Calculated properties

formula, space group, method, result
YMnAsO6, P312, "r2SCAN, quasi-harmonic to first order, at constant pressure, with the electrons' part, if any", heat capacity at constant pressure at 300 K by r2SCAN 159.3 J/(mol K)
HMo₂, I4₁/amd, PBEsol+DMFT, electronic heat capacity coefficient γ 5.859 mJ/(mol K²)